Computed values

Q: What does DFT (r2SCAN) give for tetragonal BaIn$_{2}$Al$_{2}$ in I4/mmm?
A: The elastic constant C$_{11}$ is 79.4 GPa, the elastic constant C$_{12}$ is 31.4 GPa, the elastic constant C$_{13}$ is 27.7 GPa, the elastic constant C$_{33}$ is 101 GPa, the elastic constant C$_{44}$ is 37.3 GPa and the elastic constant C$_{66}$ is 30.7 GPa.

Q: What does DFT (r2SCAN) give for SrB5O7F3 in Cmc21?
A: The m$_{e}$*[010] is 0.55 m_e, the electron effective mass along [001] is 0.65 m_e and the effective mass of electrons along the crystallographic a axis is 0.70 m_e.

Task: estimate the r²SCAN+rVV10 result for the 1T'-MoTe$_{2}$(001)/cubic GaAs(110) interface.
Answer: shortest nearest-neighbour distance across the interface 3.43 Å and dipole potential step across the interface -0.03 eV

Q: What does BEEF-vdW give for a nanosheet of monoclinic Sn$_{2}$S$_{3}$ in P2$_{1}$/m (1 layer)?
A: The energy of cleavage is 0.22 J m⁻².